Calculated properties

formula & space group & case & functional & distance from K to its farthest first-shell neighbor [Å] & average Poisson strain [%] \\
\hline
CsKLi2ZrSe4 & No. 3 & -2% uniaxial strain along [100] & r2SCAN & 4.465 & 0.457 \\